According to r²SCAN with HSE06 band edges, Cu-site Tb in stannite-type CZGeS (growth conditions giving the lowest defect formation energy) (remark: further charges may be stable) has a defect formation energy at the valence band maximum (q = +2) of 1.56 eV, a defect formation energy at the valence band maximum (q = +1) of 2.77 eV and a defect formation energy at the valence band maximum (q = 0) of 3.53 eV. According to r²SCAN with HSE06 band edges, tantalum on the zinc site (Ta$_\text{Zn}$) in tri-α-PbO2-type ZnTa$_{2}$O$_{6}$ (growth conditions most conducive to defect formation) (remark: further charges may be stable) has a defect formation energy at the valence band maximum (q = +3) of -10.58 eV and a defect formation energy at the valence band maximum (q = +1) of -2.25 eV. According to r²SCAN with HSE06 band edges, C on O's site in Ag2GeO3 in P212121 (site 4a at 0.19 0.64 0.71, in equilibrium with the phases into which the crystal would decompose) has a defect formation energy at the valence band maximum (q = +2) of 7.70 eV, a defect formation energy at the valence band maximum (q = +1) of 8.12 eV, a defect formation energy at the valence band maximum (q = 0) of 8.82 eV, a defect formation energy at the valence band maximum (q = -1) of 10.22 eV and a defect formation energy at the valence band maximum (q = -2) of 12.19 eV. At the r²SCAN with HSE06 band edges level, a chromium-for-silicon substitution (Cr$_\text{Si}$) in spinel Si$_{3}$N$_{4}$ (Wyck. 8a, frac. coords. 0.12 0.12 0.12, most defect-favoring growth limit) shows a defect formation energy at the valence band maximum (q = +2) of -0.17 eV, a defect formation energy at the valence band maximum (q = +1) of 0.93 eV, a defect formation energy at the valence band maximum (q = 0) of 2.18 eV, a defect formation energy at the valence band maximum (q = -1) of 5.53 eV, a defect formation energy at the valence band maximum (q = -2) of 9.96 eV and a defect formation energy at the valence band maximum (q = -3) of 15.32 eV. At the r²SCAN+rVV10 with HSE06 band edges level, a missing zinc atom (v$_\text{Zn}$) in Ag2 Sn1 Te4 Zn1 in I$\bar{4}$ (growth conditions most conducive to defect formation) shows a defect formation energy at the valence band maximum (q = 0) of 1.24 eV, a defect formation energy at the valence band maximum (q = -1) of 1.28 eV and a defect formation energy at the valence band maximum (q = -2) of 1.45 eV. At the r²SCAN+rVV10 with HSE06 band edges level, a missing barium atom (v$_\text{Ba}$) in Ba2 Bi2 Zn1 in Ibam (growth conditions most conducive to defect formation) shows a defect formation energy at the valence band maximum (q = 0) of 1.67 eV, a defect formation energy at the valence band maximum (q = -1) of 1.68 eV and a defect formation energy at the valence band maximum (q = -2) of 1.73 eV. At the r²SCAN with HSE06 band edges level, a calcium self-interstitial (Ca$_\text{i}$) in B1 Ca3 N3 in P4/mmm (growth conditions most conducive to defect formation) (remark: further charges may be stable) shows a defect formation energy at the valence band maximum (q = +2) of 2.41 eV, a defect formation energy at the valence band maximum (q = +1) of 3.64 eV and a defect formation energy at the valence band maximum (q = 0) of 4.89 eV. According to r²SCAN with HSE06 band edges, an oxygen self-interstitial (O$_\text{i}$) in B2 Ba2 Mg1 O6 in R$\bar{3}$m (growth conditions most conducive to defect formation) (remark: further charges may be stable) has a defect formation energy at the valence band maximum (q = +2) of 3.22 eV, a defect formation energy at the valence band maximum (q = 0) of 2.69 eV, a defect formation energy at the valence band maximum (q = -1) of 4.65 eV and a defect formation energy at the valence band maximum (q = -2) of 6.93 eV. According to r²SCAN with HSE06 band edges, a fluorine-for-oxygen substitution (F$_\text{O}$) in kyanite-type Al$_{2}$GeO$_{5}$ in P$\bar{1}$ (Wyckoff 2i, x = 0.32, y = 0.12, z = 0.32, growth conditions giving the defect its lowest formation energy) has a defect formation energy at the valence band maximum (q = +1) of -2.27 eV and a defect formation energy at the valence band maximum (q = -1) of 8.70 eV. According to r²SCAN with HSE06 band edges, O on P's site in ZnSiAsP in Cc (in the growth that favours it most) has a defect formation energy at the valence band maximum (q = +1) of 1.34 eV, a defect formation energy at the valence band maximum (q = 0) of 2.74 eV and a defect formation energy at the valence band maximum (q = -1) of 3.67 eV. At the r²SCAN with HSE06 band edges level, a fluorine-for-oxygen substitution (F$_\text{O}$) in Ge1 O8 Zr3 in I$\bar{4}$2m (Wyckoff 8i, x = 0.21, y = 0.21, z = 0.41, growth conditions giving the defect its lowest formation energy) (remark: further charges may be stable) shows a defect formation energy at the valence band maximum (q = +1) of -2.61 eV and a defect formation energy at the valence band maximum (q = -1) of 6.39 eV. At the r²SCAN with HSE06 band edges level, O on S's site in MgS in F-43m (in the growth that favours it most) shows a defect formation energy at the valence band maximum (q = +1) of 0.80 eV, a defect formation energy at the valence band maximum (q = 0) of 1.21 eV and a defect formation energy at the valence band maximum (q = -1) of 6.09 eV. At the r²SCAN with HSE06 band edges level, a nitrogen-for-oxygen substitution (N$_\text{O}$) in O8 Rh1 Sr4 Ta1 in Cmmm (8o, (x, y, z) = (0.25, 0, 0.25), allowed chemical potentials that most favor this defect) shows a defect formation energy at the valence band maximum (q = -1) of 4.09 eV. At the r²SCAN with HSE06 band edges level, a tantalum-for-zirconium substitution (Ta$_\text{Zr}$) in O7 P2 Zr1 in Pnnm (growth conditions most conducive to defect formation) (remark: further charges may be stable; The perfect crystal gains by a distortion that a defect or a carrier set off in another calculation, so it is probably unstable at 0 K, and these numbers are for the undistorted form) shows a defect formation energy at the valence band maximum (q = +1) of -3.19 eV and a defect formation energy at the valence band maximum (q = 0) of 1.56 eV. At the r²SCAN with HSE06 band edges level, an aluminum-for-zinc substitution (Al$_\text{Zn}$) in Ca2 N2 Zn1 in I4/mmm (growth conditions most conducive to defect formation) shows a defect formation energy at the valence band maximum (q = +1) of 0.64 eV. According to r²SCAN with HSE06 band edges, Tb on Y's site in SrY2O4 in Fd-3m (in the growth that favours it most) has a defect formation energy at the valence band maximum (q = 0) of 0.08 eV. According to r²SCAN with HSE06 band edges, Cu vacancy in AgCu2SbS4 in I-42m (in the growth that favours it most) has a defect formation energy at the valence band maximum (q = 0) of 0.67 eV and a defect formation energy at the valence band maximum (q = -1) of 0.69 eV. According to r²SCAN+rVV10 with HSE06 band edges, a missing bismuth atom (v$_\text{Bi}$) in Bi1 S3 Sc1 in P2$_{1}$/m (growth conditions most conducive to defect formation) (remark: further charges may be stable) has a defect formation energy at the valence band maximum (q = +3) of 0.53 eV, a defect formation energy at the valence band maximum (q = +1) of 0.64 eV, a defect formation energy at the valence band maximum (q = 0) of 1.73 eV, a defect formation energy at the valence band maximum (q = -1) of 1.96 eV and a defect formation energy at the valence band maximum (q = -3) of 3.79 eV. At the r²SCAN with HSE06 band edges level, Zr on Ba's site in BaZrN2 in P4/nmm (in the growth that favours it most) (remark: further charges may be stable) shows a defect formation energy at the valence band maximum (q = +2) of -1.49 eV and a defect formation energy at the valence band maximum (q = 0) of 2.63 eV. According to r²SCAN with HSE06 band edges, O vacancy in SrB2O4 in Pbcn (site 8d at 0.09 0.24 0.59, in the growth that favours it most) has a defect formation energy at the valence band maximum (q = +2) of -4.85 eV, a defect formation energy at the valence band maximum (q = +1) of -1.18 eV, a defect formation energy at the valence band maximum (q = 0) of 2.23 eV, a defect formation energy at the valence band maximum (q = -1) of 8.80 eV and a defect formation energy at the valence band maximum (q = -2) of 16.40 eV. At the r²SCAN+rVV10 with HSE06 band edges level, a zirconium-for-bismuth substitution (Zr$_\text{Bi}$) in Bi3 In1 Se8 Sn2 in C2/m (Wyck. 2a, frac. coords. 0 0 0, most defect-favoring growth limit) shows a defect formation energy at the valence band maximum (q = +1) of -0.06 eV and a defect formation energy at the valence band maximum (q = 0) of 0.59 eV. According to r²SCAN with HSE06 band edges, oxygen on the fluorine site (O$_\text{F}$) in B6 F2 Li2 O9 in Cc (Wyck. 4a, frac. coords. 0.27 0.36 0.15, most defect-favoring growth limit) has a defect formation energy at the valence band maximum (q = 0) of 2.18 eV and a defect formation energy at the valence band maximum (q = -1) of 4.64 eV. According to r²SCAN+rVV10 with HSE06 band edges, Sn on In's site in zinc-blende InSb in F-43m (in the growth that favours it most) (remark: further charges may be stable) has a defect formation energy at the valence band maximum (q = +1) of -0.13 eV and a defect formation energy at the valence band maximum (q = 0) of 0.23 eV. At the r²SCAN with HSE06 band edges level, a missing oxygen atom (v$_\text{O}$) in Ba2 O6 Sr1 W1 in R$\bar{3}$ (growth conditions most conducive to defect formation) (remark: further charges may be stable) shows a defect formation energy at the valence band maximum (q = +2) of -6.12 eV and a defect formation energy at the valence band maximum (q = +1) of -2.60 eV. According to r²SCAN with HSE06 band edges, a sulfur-for-fluorine substitution (S$_\text{F}$) in tilasite (CaMg(AsO$_{4}$)F) (growth conditions most conducive to defect formation) (remark: further charges may be stable) has a defect formation energy at the valence band maximum (q = +3) of -3.34 eV, a defect formation energy at the valence band maximum (q = +2) of -0.68 eV, a defect formation energy at the valence band maximum (q = +1) of 1.22 eV, a defect formation energy at the valence band maximum (q = 0) of 4.17 eV and a defect formation energy at the valence band maximum (q = -1) of 8.14 eV. According to r²SCAN with HSE06 band edges, a missing rubidium atom (v$_\text{Rb}$) in Hf1 Li1 Rb1 S3 in Cmcm (growth conditions most conducive to defect formation) (remark: further charges may be stable) has a defect formation energy at the valence band maximum (q = 0) of 1.53 eV and a defect formation energy at the valence band maximum (q = -1) of 1.81 eV. At the r²SCAN+rVV10 with HSE06 band edges level, P on S's site in β-GaS in P63/mmc (in the growth that favours it most) shows a defect formation energy at the valence band maximum (q = +1) of 2.18 eV, a defect formation energy at the valence band maximum (q = 0) of 1.50 eV and a defect formation energy at the valence band maximum (q = -1) of 2.03 eV. At the r²SCAN with HSE06 band edges level, a silicon-for-gallium substitution (Si$_\text{Ga}$) in As2 Cu1 Ga3 Se2 in P$\bar{4}$m2 (1d (0, 0, 0.5), growth limit minimizing the defect's ΔH$_{f}$) shows a defect formation energy at the valence band maximum (q = +1) of -0.09 eV and a defect formation energy at the valence band maximum (q = 0) of 0.87 eV. At the r²SCAN with HSE06 band edges level, interstitial O in LuNbO4 in P2/c (in the growth that favours it most) shows a defect formation energy at the valence band maximum (q = +2) of 1.12 eV, a defect formation energy at the valence band maximum (q = +1) of 1.72 eV, a defect formation energy at the valence band maximum (q = 0) of 2.65 eV, a defect formation energy at the valence band maximum (q = -1) of 5.36 eV and a defect formation energy at the valence band maximum (q = -2) of 7.71 eV. At the r²SCAN with HSE06 band edges level, a titanium-for-magnesium substitution (Ti$_\text{Mg}$) in rock-salt MgO (growth conditions most conducive to defect formation) shows a defect formation energy at the valence band maximum (q = +2) of -6.74 eV, a defect formation energy at the valence band maximum (q = +1) of -3.34 eV, a defect formation energy at the valence band maximum (q = 0) of 1.67 eV and a defect formation energy at the valence band maximum (q = -1) of 8.45 eV. At the r²SCAN with HSE06 band edges level, a fluorine-for-oxygen substitution (F$_\text{O}$) in collinsite (Ca$_{2}$Mg(PO$_{4}$)$_{2}$·2H$_{2}$O) (Wyckoff 2i, x = 0.07, y = 0.95, z = 0.28, growth conditions giving the defect its lowest formation energy) shows a defect formation energy at the valence band maximum (q = +1) of -1.96 eV and a defect formation energy at the valence band maximum (q = -1) of 6.82 eV. According to r²SCAN with HSE06 band edges, a manganese-for-scandium substitution (Mn$_\text{Sc}$) in O6 Sc3 Y1 in Ia$\bar{3}$ (growth conditions most conducive to defect formation) (remark: further charges may be stable) has a defect formation energy at the valence band maximum (q = +2) of -2.00 eV and a defect formation energy at the valence band maximum (q = -1) of 3.62 eV.